With DFT (r2SCAN), we obtain for CuPt5Sc4 in P4/mmm an orbital-resolved DOS at E_F for Sc 3d (eV⁻¹ per Sc atom) of 0.37, an orbital-resolved DOS at E_F for Pt 5d (eV⁻¹ per Pt atom) of 0.15 and an orbital-resolved DOS at E_F for Cu 3d (eV⁻¹ per Cu atom) of 0.037.
With DFT (r2SCAN), we obtain for Ba13F43Y6 in R3 an electronic DOS at the Fermi energy of 0.20 per eV per atom.
With DFT (r2SCAN), we obtain for MgZr6In in P4/mmm a magnitude of C_Q(In) of 15.3 MHz and a highest nuclear quadrupole resonance frequency of indium of 2.56 MHz.
With r²SCAN+rVV10, we obtain for Te3Tl2 in Cc a single-crystal elastic constant C44 of 5.1 GPa, a single-crystal elastic constant C55 of 7.4 GPa, a single-crystal elastic constant C66 of 10.8 GPa, a single-crystal elastic constant C15 of 0.9 GPa, a single-crystal elastic constant C25 of -4.3 GPa and a single-crystal elastic constant C35 of -0.2 GPa.
Calculations on NbSi2 on ZnTe(110) with DFT (r2SCAN) yield a γ_int of 1.82 J/m^2.
With DFT (r2SCAN), we obtain for mu-Co7Nb6 in R-3m (at T = 600 K) a heat-carrier mean free path (median) of 16 nm, a median v_g of heat-carrying phonons of 2.5 km/s and a median lifetime of heat-carrying phonons of 5.5 ps.
With DFT (r2SCAN), we obtain for Cu2Sc3Zr in P4/mmm a V_zz(Zr) of 0.81 ×10²¹ V/m², an asymmetry parameter η of the Zr EFG tensor of 0.00, a magnitude of C_Q(Zr) of 3.45 MHz, a highest nuclear quadrupole resonance frequency of zirconium of 1.04 MHz, a V_zz(Cu) of -0.55 ×10²¹ V/m² and an asymmetry parameter η of the Cu EFG tensor of 0.00.
Calculations on Bi3Th5 in P63/mcm with r²SCAN+rVV10 yield a total magnetic moment per atom of 0.2 μB per atom.
Calculations on Ga3NiZr2 in Cm with DFT (r2SCAN) yield a single-crystal elastic constant C11 of 242 GPa, a single-crystal elastic constant C12 of 95.6 GPa, a single-crystal elastic constant C13 of 58.6 GPa, a single-crystal elastic constant C22 of 213 GPa, a single-crystal elastic constant C23 of 103 GPa and a single-crystal elastic constant C33 of 230 GPa.
Calculations on CdCu2S4Si in I-42m with r²SCAN + spin-orbit coupling yield an undoped a-axis Seebeck coefficient at 900 K of -543 μV K⁻¹ and an intrinsic S_cc(900 K) of -568 μV K⁻¹.
Calculations on Sc3Co4Si4 in Immm with DFT (r2SCAN) yield a volume scaling exponent of the magnetic moment of 3.49 and a bulk modulus of 127 GPa.
Calculations on YZr3Co8 in R3m with DFT (r2SCAN) yield a V/N of 14 A^3/atom.
Calculations on Mn2Pd9Bi in P4/mmm with DFT (r2SCAN) yield a total magnetic moment per atom of 0.8 μB per atom.
With hybrid DFT (HSE06), we obtain for a H_i center in AsBiIr2Ti2 in Pm an ε(+/−) − E_v of 1.02 eV and an E_c − ε(+/−) of 0.22 eV.
With r²SCAN+rVV10, we obtain for Mg5CuNi2O8 in P4/mmm (remark: doubtful) an E_form of -2.3 eV atom⁻¹.
With DFT (r2SCAN), we obtain for LaRhSn2 in Cmcm a number of electrons in occupied 5s states per Sn atom of 1.3, an E_F-referenced center of mass of the occupied Sn 5s partial DOS of -7.54 eV, a number of electrons in occupied 5p states per Sn atom of 2.6 and an E_F-referenced center of mass of the occupied Sn 5p partial DOS of -2.68 eV.
With SG4, we obtain for MoAlSb in I4mm a V/N of 17 A^3/atom.
Calculations on a W_Ti center (14-fold site) in AlCu2InNi2Ti2 in P-4m2 (1 out of 8) with PET-MAD-S 1.6 (machine-learned potential) yield an energy of substitution of 2.3 eV.
With r²SCAN with HSE06 band edges, we obtain for a V_O center in BaGe4O9 in P321 (6g site at (0.25, 0.51, 0.33)) (remark: further charges may be stable) a free-to-bound emission linewidth at 300 K (electron capture in charge state +1) of 0.77 eV.
Calculations on the V3Sn(100)/rhombohedral Ga2O3(10-11) interface with r²SCAN+rVV10 yield a d_min (film–substrate) of 1.98 Å and a potential step due to the interface dipole of -1.06 eV.
With DFT (r2SCAN), we obtain for Ba3N9U4 in R-3m a volume magnetization μ_0M of 0.13 T and a degree of spin polarisation at the Fermi energy of 100 %.
With DFT (r2SCAN), we obtain for ScZrAu4 in P4/mmm a number of electrons in occupied 3d states per Sc atom of 1.9, an E_F-referenced center of mass of the occupied Sc 3d partial DOS of -2.74 eV, a number of electrons in occupied 4d states per Zr atom of 3.1, an E_F-referenced center of mass of the occupied Zr 4d partial DOS of -3.06 eV, a number of electrons in occupied 5d states per Au atom of 9.6 and an E_F-referenced center of mass of the occupied Au 5d partial DOS of -5.20 eV.
With DFT (r2SCAN), we obtain for ordered Sr0.5Ca0.5O2 in C2/m a bulk modulus of 68.9 GPa.
With DFT (r2SCAN), we obtain for C2NTi3 in P4/nmm a modulus of elasticity in shear of 208 GPa and an E-modulus of 498 GPa.